crystal, symmetry, method, unit-cell volume [Å³], number of atoms in the cell
CaLa2Zn, P4/mmm, MS-PBEl, 135.4, 4